crystal, space group, system, functional, remark, result
Mg2CdS3, Fdd2, -, DFT-r2SCAN, -, vibrational free energy (50 K) 41 meV/atom; vibrational free energy (100 K) 38 meV/atom; vibrational free energy (200 K) 22 meV/atom; vibrational free energy (298 K) -3 meV/atom; vibrational free energy (600 K) -121 meV/atom; vibrational free energy (1000 K) -336 meV/atom
amorphous Zn24.3In16.3Sn3.5O55.8, -, -, DFT-r2SCAN, a learned potential made the glass, static dielectric constant 13.606
GaAl4PAs4, Imm2, pressurized to 6 GPa, DFT-PBEsol, -, lowest optical phonon at the zone centre (negative if imaginary) 68.19 cm⁻¹
V4NbC4, I4/m, -, DFT-PBEsol, -, volume 10.1 Å³/atom
Ga(010)–1L-arsenene interface, -, -, r²SCAN+rVV10, the sheet didn't stay whole, unrelaxed work of separation 1.27 J/m²; spacing 2.39 Å; work function of the contact 4.91 eV; change of vacuum level on adding the sheet -0.625 eV
C6H10O3, P-1, -, r²SCAN+rVV10, -, energy above hull 134 meV/atom; cohesive energy 4.55 eV/atom; density 1.41 g/cm³
InAl3P4, P-43m, positive charge carriers (holes), HSE06 + SOC, -, highest power factor over relaxation time (300 K) 20 ×10¹⁰ W/(m K² s); highest power factor over relaxation time (600 K) 58 ×10¹⁰ W/(m K² s); highest power factor over relaxation time (900 K) 100 ×10¹⁰ W/(m K² s)
Cs5RbAu2Br4, C2, -, HISS+SOC, doubtful: it includes the strain energy of another functional's geometry, energy of mixing from Rb3AuBr2 and Cs3AuBr2 in the Immm structure 1.855 meV/atom